DFT results

r2SCAN+rVV10 run on ZrZn3S5 (P31m) finished: total spin moment = 0.00 μB/formula unit